DFT results

YNi$_6$Ge$_4$ [P$\bar{6}$m2, no. 187] by DFT (r2SCAN) => conventional cell volume (11 atoms) 148.1 Å³
La$_2$BiO$_2$ [Fmmm, no. 69] by PET-OMat-S (machine-learned potential) => conventional cell volume 477.2 Å³, number of atoms in the cell 20
ScGaCO [R$\bar{3}$m, no. 166] by DFT (PBEsol) => conventional cell volume (hexagonal axes) 283.1 Å³, number of atoms in the cell 24
CdSiAsP [Cc, no. 9] by hybrid DFT (HSE06) => conventional cell volume (16 atoms) 360.8 Å³
LiNdS$_2$ [P4/nmm, no. 129] by DFT (r2SCAN) => conventional cell volume (Z = 2) 189.0 Å³
CaRhH$_3$ [Pm$\bar{3}$m, no. 221] by DFT (r2SCAN) => conventional cell volume (Z = 1) 48.05 Å³
SrAgZn$_2$In [Imm2, no. 44] by DFT (r2SCAN) => conventional cell volume 226.8 Å³, number of formula units Z 2, volume per atom 22.68 Å³
Sc$_5$Co$_2$Sb [I4/mcm, no. 140] by DFT (r2SCAN) => conventional cell volume (32 atoms) 646.7 Å³
fluorine [R$\bar{3}$m, no. 166] by DFT (LDA) => conventional cell volume (hexagonal axes, 6 atoms) 71.43 Å³
HfNi2As [P63/mmc] by DFT (r2SCAN) => conventional cell volume 111.9 Å³, number of atoms in the cell 8
ordered Sc$_{0.5}$Ga$_{0.25}$Al$_{0.25}$N [I$\bar{4}$, no. 82] by AM05 => conventional cell volume 201.5 Å³, number of atoms in the cell 16
CdI2-type hafnium disulfide by PBE+D3(BJ) => conventional cell volume (Z = 1) 64.94 Å³
rocksalt gallium phosphide [Fm$\bar{3}$m, no. 225] by GFN1-xTB (tight binding) => conventional cell volume 149.2 Å³, number of formula units Z 4
B$_5$N$_4$Sb [I$\bar{4}$, no. 82] by PET-OMAD-S (machine-learned potential) => conventional cell volume (20 atoms) 157.2 Å³
Hf2TiMoN4 [R3m] by PET-OMAD-S (machine-learned potential) => conventional cell volume (hexagonal axes, 24 atoms) 251.9 Å³, volume per atom 10.49 Å³
ThCr2Si2-type BaRu$_2$As$_2$ by SCAN => conventional cell volume 212.1 Å³, number of atoms in the cell 10, volume per atom 21.21 Å³